Calculated properties

- LaBiO4 (C2/c): MACE-MPA-0 (machine-learned potential) cell volume V 366.2 Å³, number of atoms in the cell 24